Formula & Symmetry & Method & Result \\
\hline
Sn$_4$Ni$_2$Y$_3$ & C2/m & r²SCAN & ħω_p 2.53 eV; Fermi-surface rms average of v$_F$ 3.62 ×10⁵ m/s; ρ$_0$ × λ 29.0 ×10⁻¹⁶ Ω m²; minimum plasma energy ħω_p 2.11 eV; maximum Drude plasma frequency 3.03 eV; resistivity–mean free path product along the best axis 20.7 ×10⁻¹⁶ Ω m² \\
U$_2$PdS$_4$ & Fdd2 & r²SCAN & electron effective mass along b 4.0 mₑ; effective electron mass in the a direction 5.0 mₑ; electron effective mass along c 6.8 mₑ \\